Computed values

Calculations on Sc2Cu2Sb in P4/mbm with r2SCAN yield a unscreened plasma energy of free electrons of 3.05 eV, a least unscreened plasma energy over polarisations of 2.36 eV, a lowest plasmon of 14.82 eV, a sunlight absorbed by an opaque piece of 44 %, a daylight through a 10 nm film of 23 % and a width of hyperbolic range of 0.00 eV. Calculations on HfPt2Ga2 in Pmmn with r2SCAN yield a unscreened plasma energy of free electrons of 4.20 eV, a least unscreened plasma energy over polarisations of 2.61 eV, a lowest plasmon of 14.88 eV, a sunlight absorbed by an opaque piece of 44 %, a daylight through a 10 nm film of 22 % and a width of hyperbolic range of 0.00 eV. With r2SCAN, we obtain for Ta2W5Mo in Pbam a unscreened plasma energy of free electrons of 6.49 eV, a least unscreened plasma energy over polarisations of 6.20 eV, a lowest plasmon of 15.42 eV, a plasmonic quality −ε1/ε2 at 633 nm of 0.13, a sunlight absorbed by an opaque piece of 37 % and a daylight through a 10 nm film of 21 %. With r2SCAN, we obtain for Rh2CuIn in P4/mmm a unscreened plasma energy of free electrons of 5.33 eV, a least unscreened plasma energy over polarisations of 4.74 eV, a plasmonic quality −ε1/ε2 at 633 nm of 0.09, a sunlight absorbed by an opaque piece of 39 %, a daylight through a 10 nm film of 24 % and a width of hyperbolic range of 0.00 eV.